Crystal  Space group  Method  Result
Nb3WMn8  P3m1  r2SCAN meta-GGA  field gradient Vzz (W) 8.76 ×10²¹ V/m²; field gradient's asymmetry (W) 0.72
Cs4AgBr3  Cmmm, No. 65  r²SCAN+rVV10  field gradient Vzz (Ag) -0.32 ×10²¹ V/m²; field gradient's asymmetry (Ag) 0.61
CsKCuAs  P2_1/m, No. 11  r²SCAN+rVV10  field gradient Vzz (Cs) -7.59 ×10²¹ V/m²; field gradient's asymmetry (Cs) 0.42; quadrupole coupling size (Cs) 0.629 MHz; highest NQR line (Cs) 0.132 MHz; field gradient Vzz (K) -0.47 ×10²¹ V/m²; field gradient's asymmetry (K) 0.85
Y3Pt7Cu2  R-3m, No. 166  r2SCAN meta-GGA  field gradient Vzz (Cu) -4.32 ×10²¹ V/m²; field gradient's asymmetry (Cu) 0.00; quadrupole coupling size (Cu) 23.0 MHz; highest NQR line (Cu) 11.5 MHz
CsIrPbH6  P3m1, No. 156  r2SCAN meta-GGA  field gradient Vzz (Cs) -2.92 ×10²¹ V/m²; field gradient's asymmetry (Cs) 0.00; quadrupole coupling size (Cs) 0.242 MHz; highest NQR line (Cs) 0.052 MHz; field gradient's asymmetry (Pb) 0.00
KAg2PS4  I-42m, No. 121  r2SCAN meta-GGA  field gradient Vzz (K) 0.31 ×10²¹ V/m²; field gradient's asymmetry (K) 0.00; quadrupole coupling size (K) 0.446 MHz; highest NQR line (K) 0.223 MHz; field gradient Vzz (Ag) 8.31 ×10²¹ V/m²; field gradient's asymmetry (Ag) 0.00
K4U3TiN8  C2, No. 5  r2SCAN meta-GGA  field gradient Vzz (Ti) -5.52 ×10²¹ V/m²; field gradient's asymmetry (Ti) 0.63; quadrupole coupling size (Ti) 33.0 MHz; highest NQR line (Ti) 6.77 MHz
Cs6Au2Br3Cl  C2/m, No. 12  r²SCAN+rVV10  field gradient Vzz (Cl) 0.13 ×10²¹ V/m²; field gradient's asymmetry (Cl) 0.63; quadrupole coupling size (Cl) 0.258 MHz; highest NQR line (Cl) 0.137 MHz
SrAg2ZrF8  Pmmm  r2SCAN meta-GGA  field gradient Vzz (Zr) 9.98 ×10²¹ V/m²; field gradient's asymmetry (Zr) 0.95; quadrupole coupling size (Zr) 42.5 MHz; highest NQR line (Zr) 11.3 MHz
VRuIr2  Ama2  r2SCAN meta-GGA  field gradient Vzz (V) -1.84 ×10²¹ V/m²; field gradient's asymmetry (V) 0.28; quadrupole coupling size (V) 2.31 MHz; highest NQR line (V) 0.492 MHz; field gradient Vzz (Ru) -2.58 ×10²¹ V/m²
Hf2Pd4Au3  C2/m, No. 12  r2SCAN meta-GGA  field gradient Vzz (Hf) 4.61 ×10²¹ V/m²; quadrupole coupling size (Hf) 376 MHz; highest NQR line (Hf) 79.6 MHz
BiCu2O2(PO4)  Pnma  r²SCAN+U  field gradient Vzz (Bi) -48.9 ×10²¹ V/m²; field gradient's asymmetry (Bi) 0.17; quadrupole coupling size (Bi) 499 MHz; highest NQR line (Bi) 82.9 MHz; field gradient Vzz (P) -2.48 ×10²¹ V/m²; field gradient's asymmetry (P) 0.43